When Nb2O2(Se2O5)(SeO3)2 (P1) is calculated with at 0 K, r²SCAN+rVV10, the max. clamped EO coefficient rij is 25.14 pm/V, the maximum n³r (clamped) is 234.3 pm/V and the clamped (n³r/ε)_max with ε along the field is 12.42 pm/V.